Calculations on AlAg2Y3 (space group C2/m, no. 12) with PET-OMAD-S (machine-learned potential) yield a unit cell volume of 276.4 Å³ and a number of formula units Z of 2.
Calculations on L12 Mn3Ir (space group Pm-3m) with AM05 yield a unit cell volume of 47.04 Å³ and a number of atoms in the cell of 4.
Calculations on brannerite-type ZnV2O6 (space group C2/m) with r2SCAN+U yield a cell volume V of 199.8 Å³ and a number of formula units Z of 2.
With r2SCAN, we obtain for NaCuFe2Se4 (space group Cm) a unit-cell volume of 397.6 Å³ and a number of atoms in the cell of 16.